{"formula": "SrCa14Mg", "sg": "P4/mmm", "xc": "DFT-r2SCAN", "modulus of elasticity in shear [GPa]": 8.9, "E [GPa]": 22.9, "ν": 0.28, "mass density [g/cm³]": 1.65, "B [GPa]": 17.5, "universal anisotropy index A^U": 4.7}